Simulation summary

BaHfNaO6Sb (P4/nmm) by HSE06 => magnetic moment per formula unit 0.00 μB
A15 SnZr3 by r2SCAN => magnetic moment per formula unit 1.0 μB
CsFeO7V2 (P2/c) by r2SCAN => magnetic moment per formula unit 0.00 μB
Ba2LaO6Ta (C2/m) by r2SCAN => magnetic moment per formula unit 0.00 μB
Bi2BrTe (R-3m) by r2SCAN+rVV10 => magnetic moment per formula unit 0.00 μB
Co4Fe3 (I4/mmm) by r2SCAN => magnetic moment per formula unit 15.78 μB
SnSiTe2 (Cm) by r2SCAN => magnetic moment per formula unit 0.00 μB
RbScTe3Zn (Cmcm) by r2SCAN+rVV10 => magnetic moment per formula unit 0.00 μB
MgMnIn4Se7S (Cm) by r2SCAN (remark: another spin order may be lower) => magnetic moment per formula unit 4.98 μB
GdMoN3 (Cmcm) by M06-SX (remark: another spin order may be lower) => magnetic moment per formula unit 7.0 μB
monoclinic Nb2O6Sr by r2SCAN => magnetic moment per formula unit 0.00 μB
O8Ta2W (Cmmm) by r2SCAN => magnetic moment per formula unit 0.00 μB